Calculated properties

Task: estimate the r2SCAN + SOC result for electron carriers in Sm₄N₂S₃ (C2/m, No. 12).
Answer: Seebeck coefficient at 900 K (doping 1e+18 per cm³) -677 μV/K, Seebeck coefficient at 900 K (doping 1e+19 per cm³) -479 μV/K, Seebeck coefficient at 900 K (doping 1e+20 per cm³) -280 μV/K and Seebeck coefficient at 900 K (doping 1e+21 per cm³) -85 μV/K

Q: What does r²SCAN give for MnNi₂Rh₃ (Cmmm, No. 65)?
A: The magnetic moment is 0.00 μB per atom.

Task: estimate the r²SCAN result for CaMg₂PtAl₃Ge₂ (Amm2, No. 38).
Answer: unscreened plasma energy of free electrons 3.83 eV, least unscreened plasma energy over polarisations 3.28 eV, lowest plasmon 15.65 eV, sunlight absorbed by an opaque piece 47 %, daylight through a 10 nm film 16 % and width of hyperbolic range 0.00 eV

Task: estimate the r²SCAN result for PbGeSi4 (P3m1).
Answer: density of states within about 0.4 eV of the Fermi level 0.123 states/eV per atom

Task: estimate the r²SCAN result for Mg₅Pd₄Ag (P4/mmm, No. 123).
Answer: interband ε2 (3 eV) 5.8 and interband ε2 (5 eV) 3.8

Task: estimate the r²SCAN result for Ti₆Ga₂As (P-62m, No. 189).
Answer: field gradient Vzz (Ga) 8.53 ×10²¹ V/m², field gradient's asymmetry (Ga) 0.00, quadrupole coupling size (Ga) 35.3 MHz, highest NQR line (Ga) 17.6 MHz, field gradient Vzz (As) -4.74 ×10²¹ V/m² and field gradient's asymmetry (As) 0.00

Task: estimate the r²SCAN result for CaGaGe (C2/m, No. 12).
Answer: formation energy -0.54 eV per atom

Task: estimate the r2SCAN+rVV10 result for the (001) surface of Ba2NdAlO5 (P21).
Answer: surface energy 1.17 J/m²

Task: estimate the r2SCAN, from the optical spectrum result for DyMg₇ (I4/mmm, No. 139).
Answer: plasma energy of the free electrons 5.38 eV

Q: What does r²SCAN give for Rb₂PaW₃O₁₂ (R-3m, No. 166)?
A: The colour CIELAB (L*) is 43, the colour CIELAB (a*) is 0.00, the colour CIELAB (b*) is -7 and the colour CIELAB (C*) is 7.

Q: What does r²SCAN give for W dopant on the interfacial Ti site of the TiSi(111)/Si(001) contact (1.12×10¹⁴ per cm²) (remark: an idealized interface; this method failed its lab check)?
A: The segregation energy (from the interior of TiSi) is -0.49 eV and the shift of the electron barrier (doped less clean) is -0.05 eV.

Q: What does r²SCAN give for CaTiTeO₆ (P-31c, No. 163) (at 600 K)?
A: The lattice thermal conductivity (a) is 4.2 W/(m K), the lattice thermal conductivity (b) is 4.2 W/(m K) and the lattice thermal conductivity (c) is 2.2 W/(m K).

Q: What does r2SCAN+rVV10 give for zinc silicon tin tungsten oxide glass (Si/(Zn+Si+Sn+W) = 0.21, Sn/(Zn+Si+Sn+W) = 0.17, W/(Zn+Si+Sn+W) = 0.15) (remark: a learned potential made the glass)?
A: The electronic dielectric constant is 3.56 and the static dielectric constant is 11.0.

Q: What does r²SCAN give for LaHf₂F₁₁ (Ibam, No. 72) (remark: without LO-TO splitting)?
A: The highest zone-center phonon is 653 cm⁻¹.

Q: What does r²SCAN give for Mn3Ir (P63/mmc) (at 2 GPa)?
A: The elastic constant C33 is 644.4 GPa, the elastic constant C44 is 174.9 GPa, the Poisson's ratio (Hill average) is 0.276, the longitudinal speed of sound in a polycrystal is 6.583 km/s, the transverse speed of sound in a polycrystal is 3.662 km/s and the elastic Debye temperature is 540.6 K.

Q: What does r2SCAN+rVV10 give for Fm-3m Rb2Se(111) on P4/mmm Ca3BN3(110)?
A: The work of separation is 0.366 J/m², the shortest distance across is 2.90 Å and the interface dipole is -1.70 eV.

Task: estimate the GGA-PBEsol result for KPd₂H (Fd-3m, No. 227).
Answer: longitudinal speed of sound in a polycrystal 3.940 km/s, transverse speed of sound in a polycrystal 1.782 km/s and elastic Debye temperature 233.9 K

Q: What does HSE give for Cs2Ge4O9 (P63/m)?
A: The calculated band gap is 4.67 eV.

Q: What does r2SCAN with HSE06 band edges give for the point defect Mn_Mg in BaMgO₂ (P4/nmm, No. 129)?
A: The emission width at 300 K (electron capture at charge +2) is 0.78 eV.

Task: estimate the r2SCAN+rVV10 with HSE06 band edges result for CeO₂(111) deposited on BaF₂(111).
Answer: valence offset (film less substrate) 2.39 eV and conduction offset (film less substrate) -2.97 eV

Q: What does r²SCAN give for Pb4IF7 (Cmcm)?
A: The shear modulus is 16.9 GPa, the Young's modulus is 44.7 GPa, the Poisson ratio is 0.33, the density is 7.90 g/cm³, the hydrostatic bulk modulus is 41.7 GPa and the universal anisotropy index is 0.46.

Q: What does rev-vdW-DF2+SOC give for VPtSSe3 (Pm)?
A: The density of states within about 0.2 eV of the Fermi level is 0.333 states/eV per atom, the largest spin moment on one atom is 1.062 μB and the largest orbital moment on one atom, in size is 0.015 μB.

Q: What does HSE give for GaAlPAs (R3m, No. 160) (-3% uniaxial strain along [0001]) (remark: without LO-TO splitting)?
A: The highest zone-center phonon is 454 cm⁻¹.

Task: estimate the r²SCAN result for Sc₃Ru₂Cd (P4/mmm, No. 123).
Answer: wavelength (dip in reflectance) 420 nm and reflectance (dip in reflectance) 40 %